r2SCAN meta-GGA run on monoclinic BaMg₉In₃ (space group C2/m) finished: interband contribution to ε_2 at 3 eV = 6.9, interband contribution to ε_2 at 5 eV = 1.7
r2SCAN meta-GGA run on cubic Tm₄Ir₇Ge₆ (space group Im3̄m) finished: interband contribution to ε_2 at 0.5 eV = 20, interband contribution to ε_2 at 0.75 eV = 11, interband contribution to ε_2 at 1 eV = 11, interband contribution to ε_2 at 1.25 eV = 8.5, interband contribution to ε_2 at 1.5 eV = 11, interband contribution to ε_2 at 2 eV = 16
r2SCAN meta-GGA run on YAgAu3 (space group P21/m) finished: interband contribution to ε_2 at 0.5 eV = 54, interband contribution to ε_2 at 0.75 eV = 53, interband contribution to ε_2 at 1 eV = 41, interband contribution to ε_2 at 1.25 eV = 30, interband contribution to ε_2 at 1.5 eV = 23, interband contribution to ε_2 at 2 eV = 14
r2SCAN meta-GGA run on Y3Pd7Ga4 (space group C2/m) finished: interband contribution to ε_2 at 0.5 eV = 86, interband contribution to ε_2 at 0.75 eV = 59, interband contribution to ε_2 at 1 eV = 37, interband contribution to ε_2 at 1.25 eV = 29, interband contribution to ε_2 at 1.5 eV = 25, interband contribution to ε_2 at 2 eV = 18
r2SCAN meta-GGA run on monoclinic Rh₃Ir₇ (space group C2/m) finished: interband contribution to ε_2 at 0.5 eV = 121, interband contribution to ε_2 at 0.75 eV = 70, interband contribution to ε_2 at 1 eV = 51, interband contribution to ε_2 at 1.25 eV = 43, interband contribution to ε_2 at 1.5 eV = 40, interband contribution to ε_2 at 2 eV = 38
r2SCAN meta-GGA run on hexagonal SmAgSi (space group P6̄2m) finished: interband contribution to ε_2 at 0.5 eV = 21, interband contribution to ε_2 at 0.75 eV = 16, interband contribution to ε_2 at 1 eV = 20, interband contribution to ε_2 at 1.25 eV = 23, interband contribution to ε_2 at 1.5 eV = 21, interband contribution to ε_2 at 2 eV = 18
r2SCAN meta-GGA run on tetragonal Sr₂IrCuN (space group P4/mmm) finished: interband contribution to ε_2 at 3 eV = 8.1, interband contribution to ε_2 at 5 eV = 2.8
r2SCAN meta-GGA run on orthorhombic Sc₂ZrSe (space group Cmcm) finished: interband contribution to ε_2 at 0.5 eV = 25, interband contribution to ε_2 at 0.75 eV = 23, interband contribution to ε_2 at 1 eV = 24, interband contribution to ε_2 at 1.25 eV = 21, interband contribution to ε_2 at 1.5 eV = 19, interband contribution to ε_2 at 2 eV = 17
r2SCAN meta-GGA run on LiCu3MnS4 (space group P-43m) finished: interband contribution to ε_2 at 3 eV = 3.6, interband contribution to ε_2 at 5 eV = 2.5
r2SCAN meta-GGA run on orthorhombic Nb₃Ag (space group Cmmm) finished: interband contribution to ε_2 at 0.5 eV = 85, interband contribution to ε_2 at 0.75 eV = 67, interband contribution to ε_2 at 1 eV = 54, interband contribution to ε_2 at 1.25 eV = 49, interband contribution to ε_2 at 1.5 eV = 38, interband contribution to ε_2 at 2 eV = 27
r2SCAN meta-GGA run on monoclinic La₃NiAg (space group C2/m) finished: interband contribution to ε_2 at 0.5 eV = 97, interband contribution to ε_2 at 0.75 eV = 57, interband contribution to ε_2 at 1 eV = 44, interband contribution to ε_2 at 1.25 eV = 33, interband contribution to ε_2 at 1.5 eV = 26, interband contribution to ε_2 at 2 eV = 19
r2SCAN meta-GGA run on SrLaSn (space group P63/mmc) finished: interband contribution to ε_2 at 3 eV = 12, interband contribution to ε_2 at 5 eV = 6.6
r2SCAN meta-GGA run on tetragonal Ba₂Sc₂Sn₂O (space group I4/mmm) finished: interband contribution to ε_2 at 3 eV = 11, interband contribution to ε_2 at 5 eV = 6.8
r2SCAN meta-GGA run on tetragonal Y₂Pd₅Sn₂ (space group P4/mmm) finished: interband contribution to ε_2 at 3 eV = 11, interband contribution to ε_2 at 5 eV = 7.6
r2SCAN meta-GGA run on monoclinic Sr₂Au₅Sn₂ (space group C2/m) finished: interband contribution to ε_2 at 0.5 eV = 61, interband contribution to ε_2 at 0.75 eV = 45, interband contribution to ε_2 at 1 eV = 37, interband contribution to ε_2 at 1.25 eV = 31, interband contribution to ε_2 at 1.5 eV = 23, interband contribution to ε_2 at 2 eV = 16
r2SCAN meta-GGA run on orthorhombic YCuSn (space group Pnma) finished: interband contribution to ε_2 at 0.5 eV = 29, interband contribution to ε_2 at 0.75 eV = 22, interband contribution to ε_2 at 1 eV = 21, interband contribution to ε_2 at 1.25 eV = 19, interband contribution to ε_2 at 1.5 eV = 26, interband contribution to ε_2 at 2 eV = 18